Calculated properties

| Formula | Symmetry | System | Functional | Remark | Magnetic moment per atom [Bohr magnetons per atom] | lab value |
|---|---|---|---|---|---|---|
| CoRh3 | P-6m2 | - | r²SCAN | - | 0.0 | - |
| Heusler Co2TiSi | - | - | r2SCAN+rVV10 | - | 0.5 | saturation moment per atom 0.49 μB (L2_1) |
| GdNbO4 | I41/amd | in the GdVO4 lattice | HSE06 | - | 1.2 | - |
| CrRuO5 | P1 | - | r2SCAN+rVV10 | - | 0.0 | - |
| La12Co5Au | C2/m | - | r²SCAN | - | 0.0 | - |
| Ge2Cu3ZnO6 | P4mm | - | rVV10 | doubtful | 0.0 | - |
| Ba2Cu2FeO6 | C2/m | - | r2SCAN+U | - | 0.2 | - |
| Fr2MoOBr5 | I4mm | - | PBEsol | - | 0.1 | - |
| FeIr3 | Pm-3m | -0.8% strain applied along the [001] axis | PBEsol | - | 0.0 | - |
| TiMo3N4 | P-6m2 | - | HSE06 | - | 0.0 | - |
| ordered Ta0.5Nb0.5Ir3 | Fm-3m | - | r²SCAN | - | 0.0 | - |
| K2CeReO6 | P4mm | - | r2SCAN+U | - | 0.0 | - |